Computed values

At the TM level, HfNbMo<sub>2</sub>C<sub>4</sub> in Cmmm, orthorhombic shows a cell volume (Z = 2) of 174.6 Å³. According to HSE06+D3, ReB<sub>4</sub> in P6<sub>3</sub>/mmc, hexagonal has a cell volume of 77.20 Å³ and a number of atoms in the cell of 10. At the HSE06 level, BaPtTeO<sub>6</sub> in P312, trigonal shows a cell volume (9 atoms) of 138.2 Å³ and a volume per atom of 15.35 Å³. According to r2SCAN, BaO<sub>3</sub> in Aea2, orthorhombic has a cell volume of 268.2 Å³ and a number of formula units Z of 4. According to r2SCAN, Pb<sub>4</sub>S<sub>3</sub>Se in P2<sub>1</sub>/m, monoclinic has a cell volume of 437.8 Å³ and a number of formula units Z of 2. At the revPBE level, hcp Co in P6<sub>3</sub>/mmc, hexagonal shows a cell volume of 22.16 Å³, a number of atoms in the cell of 2 and a volume per atom of 11.08 Å³. At the SOGGA level, GaScO3 in R3c shows a cell volume (hexagonal axes, 30 atoms) of 316.7 Å³. According to MACE-MPA-0 (machine-learned potential), BaAu<sub>2</sub>O<sub>2</sub> in I4<sub>1</sub>/amd, tetragonal has a cell volume (Z = 4) of 386.5 Å³. At the r²SCAN+D4 level, LiOH in Ama2, orthorhombic shows a cell volume (12 atoms) of 91.08 Å³. At the PBE level, Hf3Ir in Pm-3n shows a cell volume (8 atoms) of 155.4 Å³. According to HISS, CdHg<sub>2</sub>ZnSTe<sub>3</sub> in Amm2, orthorhombic has a cell volume of 490.0 Å³, a number of formula units Z of 2 and a volume per atom of 30.63 Å³. At the r2SCAN level, MgGaAl in I4<sub>1</sub>/amd, tetragonal shows a cell volume (Z = 8) of 427.9 Å³. At the PET-OMAD-S (machine-learned potential) level, Ba4TeSeI2 in Cmmm, #65 shows a cell volume (Z = 2) of 617.2 Å³ and a volume per atom of 38.57 Å³. At the SCAN level, MoGe3 in Pm-3n shows a cell volume (8 atoms) of 125.2 Å³. According to PET-OMat-S (machine-learned potential), RuFe in Cmmm has a cell volume of 52.81 Å³ and a number of atoms in the cell of 4. According to PBEsol, PtGaAl in F-43m, cubic has a cell volume of 205.7 Å³ and a number of formula units Z of 4. According to rev-vdW-DF2, Ni<sub>10</sub>Si<sub>2</sub>Se<sub>3</sub>S in Amm2, orthorhombic has a cell volume of 443.1 Å³ and a number of formula units Z of 2. At the r2SCAN level, Ti3Ru2Ag in P4/mmm shows a cell volume (Z = 1) of 92.28 Å³. According to PBEsol, K8NaLi3As4 in Imm2 has a cell volume of 946.0 Å³ and a number of formula units Z of 2. At the PBEsol level, YScBi2O8 in P2 shows a cell volume (Z = 1) of 156.5 Å³ and a volume per atom of 13.04 Å³. At the r²SCAN+rVV10 level, NiCu<sub>5</sub> in C2/m, monoclinic shows a cell volume (12 atoms) of 133.0 Å³. At the HSE06+D3 level, ScHI2 in R3m shows a cell volume (hexagonal axes, 12 atoms) of 288.5 Å³ and a volume per atom of 24.04 Å³. According to SevenNet-l3i5 (machine-learned potential), Si2SnGe in Cm has a cell volume of 600.2 Å³ and a number of formula units Z of 6. According to PBEsol, CoCuAl in Pmmm, orthorhombic has a cell volume (9 atoms) of 127.3 Å³ and a volume per atom of 14.14 Å³.